Q: What does HSE06 give for V2GaSi in P63/mmc?
A: The volume of the unit cell is 118.2 Å³, the number of atoms in the cell is 8 and the volume per atom is 14.77 Å³.

Q: What does r2SCAN+U+rVV10 give for MnNbOF5·4H2O in P21?
A: The unit cell volume is 396.8 Å³ and the number of atoms in the cell is 40.

Task: estimate the LDA result for BiTeS in No. 12.
Answer: volume of the unit cell (Z = 4) 350.5 Å³

Q: What does vdW-DF3-opt2 give for vacancy-ordered double perovskite rubidium hexabromotellurate?
A: The cell volume V is 1216 Å³ and the number of formula units Z is 4.